formula & space group & functional & result \\
\hline
triclinic C$_{4}$H$_{10}$TeS$_{2}$Br$_{4}$ & No. 1 & r2SCAN+rVV10 & average QTAIM atomic volume of C 9.8 Å^3; average QTAIM atomic volume of H 6.2 Å^3; average QTAIM atomic volume of Te 20.4 Å^3; average QTAIM atomic volume of S 22.1 Å^3; average QTAIM atomic volume of Br 39.5 Å^3 \\
Y2AuGa & P4/mmm & DFT (r2SCAN) & average QTAIM atomic volume of Y 16.4 Å^3; average QTAIM atomic volume of Au 30.3 Å^3; average QTAIM atomic volume of Ga 28.9 Å^3 \\
monoclinic Fe$_{2}$MnO$_{12}$P$_{3}$ & No. 15 & r2SCAN+U & average QTAIM atomic volume of Mn 9.2 Å^3; average QTAIM atomic volume of Fe 7.7 Å^3; average QTAIM atomic volume of P 2.8 Å^3; average QTAIM atomic volume of O 14.9 Å^3 \\
orthorhombic Cs$_{2}$Pt$_{3}$S$_{6}$U & No. 69 & r2SCAN+rVV10 & average QTAIM atomic volume of Cs 36.3 Å^3; average QTAIM atomic volume of Pt 21.5 Å^3; average QTAIM atomic volume of U 18.7 Å^3; average QTAIM atomic volume of S 25.9 Å^3 \\
CoIr2Ga4 & R-3m & DFT (r2SCAN) & average QTAIM atomic volume of Co 11.2 Å^3; average QTAIM atomic volume of Ir 21.2 Å^3; average QTAIM atomic volume of Ga 12.3 Å^3 \\
tetragonal BaGeRh & No. 129 & r2SCAN+rVV10 & average QTAIM atomic volume of Ba 39.3 Å^3; average QTAIM atomic volume of Rh 19.3 Å^3; average QTAIM atomic volume of Ge 26.1 Å^3 \\
orthorhombic Cl$_{2}$F$_{2}$Fe & No. 65 & r2SCAN+U+rVV10 & average QTAIM atomic volume of Fe 7.8 Å^3; average QTAIM atomic volume of Cl 27.4 Å^3; average QTAIM atomic volume of F 14.0 Å^3 \\
orthorhombic CsCuTe$_{3}$U & No. 63 & r2SCAN+rVV10 & average QTAIM atomic volume of Cs 38.4 Å^3; average QTAIM atomic volume of Cu 16.4 Å^3; average QTAIM atomic volume of U 22.3 Å^3; average QTAIM atomic volume of Te 43.7 Å^3 \\
monoclinic LaMg$_{3}$Zn$_{2}$ & No. 12 & DFT (r2SCAN) & average QTAIM atomic volume of La 26.7 Å^3; average QTAIM atomic volume of Mg 10.7 Å^3; average QTAIM atomic volume of Zn 39.4 Å^3 \\
tetragonal S$_{3}$SiY$_{4}$ & No. 139 & DFT (r2SCAN) & average QTAIM atomic volume of Y 15.5 Å^3; average QTAIM atomic volume of Si 32.6 Å^3; average QTAIM atomic volume of S 27.7 Å^3 \\
trigonal CAS2 (CaAl$_{2}$Si$_{2}$O$_{8}$) & No. 165 & DFT (r2SCAN) & average QTAIM atomic volume of Ca 12.4 Å^3; average QTAIM atomic volume of Al 3.5 Å^3; average QTAIM atomic volume of Si 2.8 Å^3; average QTAIM atomic volume of O 17.1 Å^3 \\
orthorhombic CeLi$_{5}$Te$_{4}$ & No. 71 & r2SCAN+rVV10 & average QTAIM atomic volume of Li 4.3 Å^3; average QTAIM atomic volume of Ce 22.4 Å^3; average QTAIM atomic volume of Te 57.1 Å^3 \\
trigonal Be$_{2}$H$_{8}$LiNa$_{3}$ & No. 164 & DFT (r2SCAN) & average QTAIM atomic volume of Na 9.2 Å^3; average QTAIM atomic volume of Li 3.5 Å^3; average QTAIM atomic volume of Be 2.1 Å^3; average QTAIM atomic volume of H 12.6 Å^3 \\
orthorhombic MgP$_{14}$Sn & No. 62 & DFT (r2SCAN) & average QTAIM atomic volume of Mg 7.4 Å^3; average QTAIM atomic volume of Sn 28.7 Å^3; average QTAIM atomic volume of P 23.1 Å^3 \\
tetragonal Ge$_{3}$La$_{2}$Rh$_{4}$Sb & No. 115 & DFT (r2SCAN) & average QTAIM atomic volume of La 21.1 Å^3; average QTAIM atomic volume of Rh 20.2 Å^3; average QTAIM atomic volume of Ge 16.9 Å^3; average QTAIM atomic volume of Sb 20.1 Å^3 \\
rhombohedral BiO$_{3}$Sr & No. 148 & DFT (r2SCAN) & average QTAIM atomic volume of Sr 17.7 Å^3; average QTAIM atomic volume of Bi 16.6 Å^3; average QTAIM atomic volume of O 16.3 Å^3 \\
monoclinic Ga$_{2}$Mg$_{3}$Sn$_{2}$ & No. 12 & DFT (r2SCAN) & average QTAIM atomic volume of Mg 7.6 Å^3; average QTAIM atomic volume of Ga 27.7 Å^3; average QTAIM atomic volume of Sn 42.1 Å^3 \\
orthorhombic Ce$_{2}$KS$_{4}$ & No. 62 & r2SCAN+rVV10 & average QTAIM atomic volume of K 20.6 Å^3; average QTAIM atomic volume of Ce 19.5 Å^3; average QTAIM atomic volume of S 31.8 Å^3 \\
orthorhombic PTa$_{2}$Zr & No. 63 & DFT (r2SCAN) & average QTAIM atomic volume of Zr 14.8 Å^3; average QTAIM atomic volume of Ta 18.4 Å^3; average QTAIM atomic volume of P 18.3 Å^3 \\
triclinic hafnium diphosphate (HfP$_{2}$O$_{7}$) & No. 2 & DFT (r2SCAN) & average QTAIM atomic volume of Hf 9.9 Å^3; average QTAIM atomic volume of P 2.8 Å^3; average QTAIM atomic volume of O 16.9 Å^3 \\
tetragonal MoTa$_{8}$ & No. 139 & DFT (r2SCAN) & average QTAIM atomic volume of Ta 17.7 Å^3; average QTAIM atomic volume of Mo 18.4 Å^3 \\
BaMg2Zn2 & I4/mmm & DFT (r2SCAN) & average QTAIM atomic volume of Ba 29.3 Å^3; average QTAIM atomic volume of Mg 12.2 Å^3; average QTAIM atomic volume of Zn 38.1 Å^3 \\
monoclinic Pd$_{8}$SbSe$_{2}$ & No. 12 & DFT (r2SCAN) & average QTAIM atomic volume of Pd 15.9 Å^3; average QTAIM atomic volume of Sb 16.8 Å^3; average QTAIM atomic volume of Se 17.9 Å^3 \\
Sc2Al3Si2 & C2/m & DFT (r2SCAN) & average QTAIM atomic volume of Sc 11.5 Å^3; average QTAIM atomic volume of Al 14.9 Å^3; average QTAIM atomic volume of Si 25.4 Å^3 \\